Computed values

## Ti2Al3 in Fdd2
PBEsol with the coupling to phonons results
Sommerfeld coefficient γ: 7.59 mJ/(mol K²)

## Mn₃As₂ in Pn3̄m
r²SCAN results
mean electron mass: 1.04 electron masses

## La₃Cr₂N₆ in C2/m
r²SCAN results
density: 6.72 g/cm³
energy above competing phases: 110 meV/atom
cohesive energy: 5.51 eV/atom
states at Fermi level: 0.30 per eV per atom

## Li₆MgTiN₄ in I4̄, temperature: 300
Boltzmann equation in PET-MAD, on a structure that the potential relaxed and DFT didn't results
share of the lattice thermal conductivity that is tunnelling between modes at 300 K by the Boltzmann equation in a learned potential: 15 %
share of the heat-carrying phonons' scattering that is by four-phonon collisions at 300 K by the Boltzmann equation in a learned potential: 14 %
free path beyond which half of the heat is carried at 300 K by the Boltzmann equation in a learned potential: 10.7 nm

## TaNbP₂ in P4/mmm
PET-OMAD-S (machine-learned potential) results
energy of formation: -0.59 eV per atom

## Fe₄O₅ in Cmcm
r²SCAN results
remark: not the ground state
largest spin moment on one atom: 3.775 μB

## ScCoSn in Pnma, spin-unpolarized
r²SCAN results
energy of formation: -0.41 eV per atom

## RbCuBr₃ in Pbcn
r²SCAN+rVV10 results
net moment: 0.00 μB per atom